{"formula": "trigonal WNbCrN3", "sg": "P3m1", "xc": "r2SCAN+rVV10", "remark": "not the ground state; doubtful", "ΔHf [eV per atom]": -0.69}